First-principles data

Task: estimate the r2SCAN with HSE06 band edges result for Te on the Sb site in arsenopyrite-type rhodium diantimonide (4e site at (0.35, 0.64, 0.13), most favorable growth conditions for the defect).
Answer: defect formation energy with E_F halfway between the VBM and CBM 0.13 eV

Task: estimate the r2SCAN with HSE06 band edges result for La on Sr's site in K2SrP4O12 [I-4] (in the growth that favours it most) (remark: further charges may be stable).
Answer: defect formation energy with E_F halfway between the VBM and CBM -0.23 eV

Q: What does r2SCAN with HSE06 band edges give for an interstitial Ni atom in magnesium oxide (MgO) (growth conditions most conducive to defect formation) (remark: further charges may be stable)?
A: The defect formation energy with E_F halfway between the VBM and CBM is 7.33 eV.

Task: estimate the r2SCAN with HSE06 band edges result for a vacant Al site in Ca4Al2Si2O11 [C2] (growth conditions most conducive to defect formation) (remark: further charges may be stable).
Answer: defect formation energy with E_F halfway between the VBM and CBM 0.08 eV